Computed values

formula, space group, system, method, remark, result
monoclinic Mg₂B₂O₅, -, -, r2SCAN meta-GGA, -, second-order elastic constant C11 245 GPa; second-order elastic constant C12 71.7 GPa; second-order elastic constant C13 105 GPa; second-order elastic constant C22 179 GPa; second-order elastic constant C23 61.2 GPa; second-order elastic constant C33 293 GPa
BaLa2Ni9, R-3m, -, r2SCAN meta-GGA, "metallic, and in good metals electrons carry most of the heat", "ratio of bulk to shear moduli (K/G) 3.10; vl 4.35 km s⁻¹; shear sound velocity 2.07 km s⁻¹; Debye sound velocity vD 2.33 km s⁻¹; Debye temperature θD 278 K; κL,min 0.76 W/mK"
CuBaTeF, No. 129, conduction electrons, HSE06+SOC, -, thermoelectric power (TEP) at 600 K with doping of 1e+18 per cubic centimetre -468 μV K⁻¹; thermoelectric power (TEP) at 600 K with doping of 1e+19 per cubic centimetre -273 μV K⁻¹; thermoelectric power (TEP) at 600 K with doping of 1e+20 per cubic centimetre -105 μV K⁻¹
anatase TiO₂, -, yttrium-magnesium pair (Y_Ti–Mg_Ti), HSE06 hybrid DFT, the host may rearrange around Mg_Ti–Y_Ti(0), "binding energy ((Mg_Ti-Y_Ti)⁰ formed from Mg_Ti⁰ + Y_Ti⁰, energy released on pairing) 0.92 eV"
CuAg₂SbS₄, No. 82, -, r2SCAN+rVV10, -, heat of formation -0.21 eV/atom
Cu₂PbCs₂Br₆, No. 12, -, r2SCAN+rVV10 shifted to the HSE06 gap, -, refractive index n for 589 nm light polarised at 3° to the c axis 2.04; index of refraction along b at a wavelength of 589 nm 2.06; refractive index at 589 nm nearly parallel to a* 2.14
I-42d CuBSe2(110) on Pnma Rb2ZnCl4(001), -, -, r2SCAN+rVV10 with HSE06 band edges, -, valence band lineup (CuBSe₂ measured from Rb₂ZnCl₄) 3.12 eV; conduction band lineup (CuBSe₂ measured from Rb₂ZnCl₄) -0.50 eV
AlAg, No. 107, "neutral silver monovacancy (site 4 of 4), supercell size: 24 atoms, chemical potential limit: Al-rich", DFT-LDA, doubtful: it includes the strain energy of another functional's geometry, ΔEf 0.88 eV
K3Rh(C2O4)2Cl2·4H2O, C2/m, -, HSE06 hybrid DFT, -, computed smallest direct gap 3.92 eV; computed band gap including spin-orbit coupling 3.88 eV
YBaBO₄, No. 11, -, r2SCAN meta-GGA, -, Vzz at the Ba nucleus 13.9 ×10²¹ V/m²; Ba quadrupolar asymmetry parameter ηQ 0.74; Ba quadrupolar coupling constant CQ (absolute value) 79.3 MHz; highest NQR transition frequency for Ba 43.1 MHz; Vzz at the Y nucleus 8.11 ×10²¹ V/m²; Y quadrupolar asymmetry parameter ηQ 0.72
FePt(100) [P4/mmm]/HfO₂(001) [P4₂/nmc] stack, -, -, r2SCAN+rVV10, -, minimum interfacial distance 1.98 angstrom; dipole potential step across the interface -0.59 eV
Mo₂Sr₅N₇, No. 2, conduction electrons, r2SCAN+SOC, -, maximum power factor per unit relaxation time (PF/τ) at room temperature 6.8 ×10¹⁰ W/(m K² s); maximum power factor per unit relaxation time (PF/τ) at 600 K 12 ×10¹⁰ W/(m K² s); maximum power factor per unit relaxation time (PF/τ) at 900 K 14 ×10¹⁰ W/(m K² s)
Ti₂PaNa₃S₆, No. 12, -, r2SCAN meta-GGA, -, convex hull distance ΔE_hull 19 meV per atom; cohesive energy Ec 4.73 eV/atom; volumetric mass density 4.05 g/cm^3; ΔEf with SOC -1.672 eV/atom
Ga₈Ni₄Ca, No. 139, -, r2SCAN meta-GGA, -, intensity reflection coefficient at 450 nm 52 %; intensity reflection coefficient at 550 nm 49 %; intensity reflection coefficient at 633 nm 54 %; intensity reflection coefficient at 650 nm 56 %
WO₂, No. 136, -, r2SCAN+U, -, mean on-site interatomic force constant (IFC) for W 453 N/m; mean on-site interatomic force constant (IFC) for O 222 N/m
AlMn₃Ti₂, No. 194, -, r2SCAN meta-GGA, -, dNN(Mn–Mn) 2.41 angstrom; minimum Mn–Al interatomic distance 2.52 angstrom; minimum Ti–Mn interatomic distance 2.90 angstrom
TaW5Mo4, P4/mmm, -, EAM (force field), -, elastic stiffness c44 130.6 GPa; Poisson's ratio (Voigt–Reuss–Hill average) 0.300; longitudinal wave velocity of the polycrystalline aggregate 5.463 km s⁻¹; isotropic aggregate VS 2.918 km s⁻¹; Debye temperature derived from elastic moduli 384.6 K
AlCrY₂C, No. 123, -, r2SCAN meta-GGA, -, bulk modulus K 93 GPa
Mg2RhHg2, I4/mmm, -, r2SCAN meta-GGA, -, unscreened Drude plasma energy 6.26 eV; lowest of the three principal unscreened plasma energies 5.78 eV; lowest plasmon excitation energy 7.43 eV; plasmonic FOM (−Re ε/Im ε) at 633 nm 0.73; solar absorptance of an opaque sample 29 %; luminous transmittance T_lum for a 10 nm thin film 23 %
α-CoSO₄, -, evaluated at temperature T = 300 K, r2SCAN+U, -, phononic part of the thermal conductivity 6.5 W/mK; kL (no isotope scattering) 6.5 W/mK; lattice thermal conductivity at a grain size of 100 nm 4.9 W/mK; lattice thermal diffusivity αL 2.7 mm²/s; constant-volume volumetric heat capacity ρc_v 2.41 MJ/(m³ K); heat-capacity-weighted anharmonic phonon linewidth as a percentage of frequency 2.0
Pd₄MgCa₃, No. 123, -, r2SCAN meta-GGA, "metallic, and in good metals electrons carry most of the heat", "ratio of bulk to shear moduli (K/G) 2.72; vl 4.12 km s⁻¹; shear sound velocity 2.05 km s⁻¹; Debye sound velocity vD 2.30 km s⁻¹; Debye temperature θD 252 K; κL,min 0.62 W/mK"
amorphous Al₂₅Hf₁₂.₅O₆₂.₅, -, tantalum at the hafnium position, HSE06 hybrid DFT, this method missed its lab check; a learned potential made the glass; only 2 of 6 sites gave a value, "standard deviation over sites of the vertical charge transition level above the VBM, charge 0 to -1 0.10 eV"
orthorhombic TiLa₂O₅, -, small hole polaron, r2SCAN meta-GGA, -, EST 0.90 eV; trap level above the valence band edge 2.22 eV; structural distortion energy ΔE_dist 1.32 eV; hopping barrier 0.26 eV
Sr2Cu4Ge3Sb, P-4m2, -, r2SCAN meta-GGA, -, maximum ρλ over the transport axes 22.9 ×10⁻¹⁶ Ω m²